{"compound": "M'-YTaO4", "space_group": "P2/c", "method": "r2SCAN", "Froehlich coupling parameter of the electron polaron": 3.18, "electron-polaron binding energy Eb [meV]": 244, "electron polaron effective mass [m_e]": 3.7, "αh": 3.58, "hole polaron stabilization energy [meV]": 276, "effective mass of the hole polaron [m_e]": 5.4}
{"compound": "(01-12) NaScTe₂ surface", "space_group": "P-3m1", "method": "r²SCAN+rVV10", "surface energy [J/m^2]": 0.48}
{"compound": "Y₂CrFe", "space_group": "R3m", "method": "r2SCAN", "average spin moment per Cr atom including induced moments [μ_B]": 2.63, "average spin moment per Fe atom including induced moments [μ_B]": 1.75}
{"compound": "Na₂MnSnCl₆", "space_group": "R3", "method": "r²SCAN+U+rVV10", "manganese 3d occupation number per atom": 5.2, "Mn 3d-band center vs. VBM (occupied states) [eV]": -3.29, "tin 5s occupation number per atom": 1.9, "Sn 5s-band center vs. VBM (occupied states) [eV]": -4.60, "tin 5p occupation number per atom": 1.3, "chlorine 3p occupation number per atom": 5.6}
{"compound": "C2/m NbSb2(10-1) on P-3m1 HfSe2(0001)", "method": "r²SCAN+rVV10", "shortest interfacial contact distance [Å]": 3.39, "interfacial dipole energy [eV]": -0.283}
{"compound": "olivine-type MgAl₂S₄", "system": "T/K = 600", "method": "r2SCAN", "κ_lat (a axis) [W/(m K)]": 1.9, "lattice thermal conductivity along the b axis [W/(m K)]": 2.8, "LTC along the c-axis [W/(m K)]": 3.7}
{"compound": "Ba₅Pt₂In", "space_group": "Immm", "method": "r2SCAN", "Re(ε) at 633 nm": -2.7, "imaginary dielectric function ε2(633 nm)": 6.9}
{"compound": "LaAuSb", "space_group": "P6₃/mmc", "system": "n-type conduction", "method": "r²SCAN + spin-orbit coupling", "remark": "The undoped crystal's own electrons and holes change the coefficient by 10 μV/K or more up to 10²⁰ per cm³ at 300 K, up to 10²⁰ at 600 K and up to 10²⁰ at 900 K, and the second set's often at heavier doping and lower temperature too. Those values, of which some even have their sign reversed, hang on the overlap, and on giving electrons and holes the same relaxation time. r2SCAN can close a real gap", "Seebeck coefficient α for a doping density of 1e+20/cm³ at 600 K [μV K⁻¹]": -38, "Seebeck coefficient α for a doping density of 1e+21/cm³ at 600 K [μV K⁻¹]": -63}